DFT results

EuIrAl4Si2 (space group P4/mmm); r2SCAN meta-GGA; magnitude of C_Q(Al) 10.4 MHz; highest ν_NQR(Al) 2.82 MHz; Si quadrupolar asymmetry parameter η_Q 0.00